r²SCAN gives a neutral Zn-site vacancy (site 3 of 3) in tetragonal Zn6S2Se3Te (P-4m2, tetragonal) (24-atom cell) a mean outward shift of the defect site's first shell of neighbours of 0.032 Å and a largest shift of a host atom of 0.178 Å.

r²SCAN predicts that a neutral Ga vacancy (site 5 of 5) in Ga5P4Sb (Cm) (30-atom cell) has a mean outward shift of the defect site's first shell of neighbours of -0.086 Å and a largest shift of a host atom of 0.125 Å.

r²SCAN predicts that a neutral Hf-site vacancy (site 1 of 2) in tetragonal Hf3FePt12 (P4/mmm, tetragonal) (32-atom cell) has a mean outward shift of the defect site's first shell of neighbours of -0.035 Å and a largest shift of a host atom of 0.173 Å.

r²SCAN predicts that a neutral Mg-on-Al antisite in trigonal Mg3RhAl3Si2 (P31m, trigonal) (54-atom cell) has a mean outward shift of the defect site's first shell of neighbours of 0.032 Å and a largest shift of a host atom of 0.104 Å.

r²SCAN predicts that a neutral Mg-site vacancy (next to 12 Mg) in hexagonal Mg14CuAl (P-6m2, hexagonal) (48-atom cell) has a mean outward shift of the defect site's first shell of neighbours of -0.036 Å and a largest shift of a host atom of 0.142 Å.

r²SCAN gives a neutral Cu-site vacancy (site 3 of 3) in rhombohedral Rh3Cu5 (R-3m, rhombohedral) (32-atom cell) a mean outward shift of the defect site's first shell of neighbours of -0.021 Å and a largest shift of a host atom of 0.025 Å.

r²SCAN predicts that a neutral Te-on-Sb antisite in Na2AcSbTe4 (P2/m) (32-atom cell) has a mean outward shift of the defect site's first shell of neighbours of 0.025 Å and a largest shift of a host atom of 0.086 Å.

r²SCAN predicts that a neutral Zr vacancy (next to 2 O) in Zr6CO (R32) (32-atom cell) has a mean outward shift of the defect site's first shell of neighbours of 0.175 Å and a largest shift of a host atom of 0.211 Å.